Computed values

formula  symmetry  functional  result
Mo₃Cr₄  I4/mmm  r2SCAN with spin–orbit coupling  magnetocrystalline energy -0.034 meV per magnetic atom
1T-chromium disulfide  -  r2SCAN with spin–orbit coupling  magnetocrystalline energy -0.013 meV per magnetic atom; spin magnetization μ₀M 0.48 T